Calculated properties

## BaCd2O3 [Immm, orthorhombic]
AM05 results
volume of the conventional unit cell: 186.6 Å³
number of formula units Z: 2
volume per atom: 15.55 Å³

## 4H-cadmium iodide [P63mc, hexagonal]
optB86b-vdW results
conventional cell volume: 214.9 Å³
number of atoms in the cell: 6

## FrLiCuPo2 [I-4m2, tetragonal]
r2SCAN results
conventional cell volume (Z = 2): 329.3 Å³

## hcp Re [P63/mmc]
PBE results
cell volume: 29.65 Å³
number of atoms in the cell: 2
volume per atom: 14.83 Å³

## Ta2GaC MAX phase
r2SCAN results
conventional cell volume: 113.2 Å³
number of atoms in the cell: 8

## NbNiB3 [Cmcm, orthorhombic]
r2SCAN results
volume of the conventional unit cell (Z = 4): 176.4 Å³

## LaAuZn [P-6m2]
PET-OMat-S (machine-learned potential) results
volume of the conventional unit cell: 70.92 Å³
number of formula units Z: 1

## Fe4As5O13 [P-1, triclinic]
HISS results
remark: not the ground state
unit-cell volume (44 atoms): 597.1 Å³
volume per atom: 13.57 Å³

## HgGa4Sb4Te [Imm2, orthorhombic]
r2SCAN+rVV10 results
cell volume V: 592.0 Å³
number of atoms in the cell: 20

## Pb2HfNbO6 [Pmm2, orthorhombic]
SevenNet-0 (machine-learned potential) results
unit cell volume: 142.8 Å³
number of atoms in the cell: 10

## RbNbO3 [R3m]
PBEsol results
conventional cell volume (hexagonal axes): 201.4 Å³
number of atoms in the cell: 15

## ZrCrAs [P-62m]
r2SCAN results
unit cell volume: 151.2 Å³
number of formula units Z: 3
volume per atom: 16.80 Å³